DFT results

Hf3ON3 (Pm-3m) by r2SCAN meta-GGA → width of the transparency window above the lowest plasmon 0.00 eV, photon-energy span of the hyperbolic band 0.00 eV, C* value in CIELAB colour space 25, L* colour parameter 39, redness (a*) 14, CIE b* -21